DFT results

compound & symmetry & functional & result \\
\hline
La$_4$NiRh$_3$ & Pmm2, no. 25 & r2SCAN & mean Bader charge (La) 1.26 e; mean Bader charge (Ni) -1.00 e; mean Bader charge (Rh) -1.35 e \\
Lu3CuO6 & P-1 & r2SCAN+U & density 9.32 g/cm³; energy above competing phases 34 meV/atom \\